DFT results

compound; symmetry; case; functional; remark; result
orthorhombic PdNiAuIn intermetallic; Pmmm, no. 47; -; DFT-LDA; doubtful; mean Fermi velocity 4.208 10⁵ m/s
rhombohedral BiCoSe2 (bismuth cobalt selenide); R-3m, no. 166; -; r²SCAN; -; "plasma frequency 4.74 eV; rms Fermi velocity 11.4 ×10⁵ m/s; resistivity times mean free path 25.4 ×10⁻¹⁶ Ω m²; lowest plasma frequency 1.46 eV; highest plasma frequency 5.71 eV; resistivity times mean free path along best axis 17.6 ×10⁻¹⁶ Ω m²"
rhombohedral RbSmO2 (rubidium samarium oxide); R-3m, no. 166; uniaxial [0001] strain of -0.75%; GGA-PBEsol; -; mean transverse strain 0.134 %
orthorhombic Ba4Ag3Ga intermetallic; Pmm2, no. 25; -; r²SCAN; -; "unscreened plasma energy of free electrons 2.56 eV; least unscreened plasma energy over polarisations 1.37 eV; lowest plasmon 8.11 eV; plasmonic quality −ε1/ε2 at 633 nm 0.64; sunlight absorbed by an opaque piece 43 %; daylight through a 10 nm film 49 %"
alpha-O; C2/m; at 3 GPa; rVV10; -; largest spin moment on one atom 0.646 μB
tetragonal MgPd5As (magnesium palladium arsenide); P4/mmm, no. 123; -; MACE-MPA-0 (machine-learned potential); -; volume 16 Å³/atom
trigonal HfZr2Mn9 intermetallic; P3m1, no. 156; -; r²SCAN; -; "electrons per atom (filled shells, Hf 5d) 3.3; band centre from the Fermi level (filled shells, Hf 5d) -1.92 eV; electrons per atom (filled shells, Zr 4d) 3.3; band centre from the Fermi level (filled shells, Zr 4d) -1.88 eV; electrons per atom (filled shells, Mn 3d) 5.6; band centre from the Fermi level (filled shells, Mn 3d) -2.96 eV"
Li2MgH4; Cmmm; -; HSE; -; calculated band gap 5.0 eV
tetragonal Zr5SnSi2 (zirconium tin silicide); I4/mcm, no. 140; -; r²SCAN; -; "electrons per atom (filled shells, Zr 4d) 3.1; band centre from the Fermi level (filled shells, Zr 4d) -1.54 eV; electrons per atom (filled shells, Sn 5s) 1.3; band centre from the Fermi level (filled shells, Sn 5s) -7.84 eV; electrons per atom (filled shells, Sn 5p) 3.1; band centre from the Fermi level (filled shells, Sn 5p) -2.44 eV"
film of hexagonal MoS2(0001) on cubic CaSe(100); -; -; r²SCAN+rVV10 with HSE06 band edges; -; "valence offset (film less substrate) -0.475 eV; conduction offset (film less substrate) -1.88 eV"
monoclinic LiTa3O8 (lithium tantalum oxide); C2/c, no. 15; Mg(Li); r²SCAN with HSE06 band edges; further charges may be stable; "unpaired electrons (charge +1) 0.00; unpaired electrons (charge 0) 1"
monoclinic CaAgCl3 (calcium silver chloride); C2/m, no. 12; -; r²SCAN+rVV10; -; "nearest neighbours (Ag–Cl) 2.52 Å; nearest neighbours (Ca–Cl) 2.71 Å"